DFT results

Formula  Space group  Case  Theory  Remark  Result
AlGa3In2N6  #156  -  PET-MAD-S 1.6 (machine-learned potential)  -  arithmetic mean of the Voigt and Reuss shear moduli 86.42 GPa; Hill-averaged Young's modulus 222.1 GPa; stiffness matrix element C11 292.9 GPa; stiffness matrix element C12 117.1 GPa; stiffness matrix element C13 94.31 GPa; stiffness matrix element C33 355.1 GPa
C15H10N4  #2  -  r2SCAN+rVV10  -  B/G 2.60; longitudinal sound velocity 3.43 km s⁻¹; transverse sound velocity 1.73 km s⁻¹; Debye velocity 1.94 km s⁻¹; θ_D 262 K; glass limit of κ_lat 0.79 W/m·K
Hf2RuCu  Fm-3m  +0.8% uniaxial strain along [110]  DFT-r2SCAN  -  computed energy gap 0.00 eV
Rh2PdSb  I4/mmm  -  DFT-r2SCAN  -  Sb 5p PDOS per atom integrated over occupied states 3.1; occupied Sb 5p band center relative to the Fermi level -4.89 eV
Rh3Mn3Se8  #166  -  DFT-r2SCAN  -  mean Bader atomic volume of manganese 14.1 Å3; mean Bader atomic volume of rhodium 15.6 Å3; mean Bader atomic volume of selenium 25.7 Å3
InBa3Se4Br  #140  substitutional Mg on the In site, in the growth that favours it most  r2SCAN+rVV10 with HSE06 band edges  -  ΔH_f (E_F = E_VBM + E_g/2) -0.17 eV
Zn8Y2Ba2O13  #8  -  DFT-r2SCAN  -  electron density-of-states effective mass 0.42 m_e; conduction-band effective DOS at 300 K 6.9e+18 cm⁻³; energy separation between the two lowest conduction bands 1.40 eV; m_h* 2.2 m_e; hole DOS mass m_dh 2.4 m_e; effective density of states at the valence band edge at 300 K 9.3e+19 cm⁻³
ordered Ga0.25Al0.75N  #31  Cl interstitial  r2SCAN, against HSE06's band edges  -  donor CTL below the CB minimum 1.88 eV; acceptor level above the VBM 3.45 eV; energy separation between the deepest defect level and the nearest band edge 1.88 eV
AcTlGeS4  #11  -  r2SCAN+rVV10  -  Ge 4s PDOS per atom integrated over occupied states 1.1; Ge 4s-band center vs. VBM (occupied states) -9.64 eV; Ge 4p PDOS per atom integrated over occupied states 2.2; S 3p PDOS per atom integrated over occupied states 4.6; S 3p-band center vs. VBM (occupied states) -1.79 eV
In3Ag2IrY3  #189  -  DFT-r2SCAN  -  magnitude of C_Q(In) 39.8 MHz; highest NQR transition frequency for In 6.41 MHz
Ga2BaTe4  #66  n-type carriers  r2SCAN + spin-orbit coupling  The undoped crystal's own electrons and holes change the coefficient by 10 μV/K or more up to 10¹⁸ per cm³ at 900 K, and the second set's often at heavier doping and lower temperature too. Those values hang on the gap, and on giving electrons and holes the same relaxation time. r2SCAN usually makes a gap too narrow. HSE06 gives these bands a gap of 0.95 eV  thermopower at 300 K for a doping level of 1e+18 cm⁻³ -320 uV/K; thermopower at 300 K for a doping level of 1e+19 cm⁻³ -141 uV/K; thermopower at 300 K for a doping level of 1e+20 cm⁻³ -39 uV/K
Ag2CaSiS4  #23  -  DFT-r2SCAN  signs depend on the cell's orientation  piezoelectric coefficient d14 45.8 pC/N; piezoelectric coefficient d25 27.5 pC/N; piezoelectric coefficient d36 41.2 pC/N